Simulation summary

With rVV10, we obtain for W2TiS5Te [Cm] a cell volume V of 370.8 Å³ and a number of formula units Z of 2. With WC, we obtain for W [Im-3m] a cell volume V of 31.56 Å³, a number of atoms in the cell of 2 and a volume per atom of 15.78 Å³. With AM05, we obtain for orthorhombic CsLu7Se11 [#64] a cell volume V (Z = 8) of 4277 Å³. With MEAM (force field), we obtain for MnFeCoNi [Pmm2] a cell volume V of 45.97 Å³ and a number of atoms in the cell of 4. Calculations on tetragonal BaCaZn [#107] with DFT-PBEsol yield a cell volume V (Z = 2) of 203.9 Å³ and a volume per atom of 33.98 Å³. With DFT-r2SCAN, we obtain for tetragonal HfAl3Si [#119] a cell volume V of 337.0 Å³ and a number of atoms in the cell of 20. Calculations on TaTi2SiC4 [P3m1] with r²SCAN+rVV10 yield a cell volume V (8 atoms) of 100.6 Å³ and a volume per atom of 12.58 Å³. Calculations on rhombohedral Li5Tl2 [#166] with DFT-r2SCAN yield a cell volume V (hexagonal axes) of 388.7 Å³ and a number of formula units Z of 3. Calculations on monoclinic Mn2Ge2O7 [#12] with r²SCAN+U yield a cell volume V (22 atoms) of 257.6 Å³. With DFT (LDA), we obtain for Hg2WO4 [C2/c] a cell volume V of 432.0 Å³ and a number of atoms in the cell of 28. With DFT-PBEsol, we obtain for tetragonal RbMgAs [#129] a cell volume V (6 atoms) of 169.0 Å³. With DFT-r2SCAN, we obtain for tetragonal Zr2TcH2 [#139] a cell volume V (Z = 2) of 127.5 Å³. Calculations on Na3As-type K3Sb with PET-OMat-S (machine-learned potential) yield a cell volume V of 353.9 Å³ and a number of formula units Z of 2. With PET-OMAD-S (machine-learned potential), we obtain for trigonal Ba2SrS3 [#164] a cell volume V of 180.5 Å³ and a number of formula units Z of 1. Calculations on NiWO4 [I41md] with r²SCAN+U yield a cell volume V of 260.2 Å³ and a number of formula units Z of 4. Calculations on rhombohedral ScTlTe2 [#166] with DFT-r2SCAN yield a cell volume V (hexagonal axes) of 382.3 Å³ and a number of atoms in the cell of 12.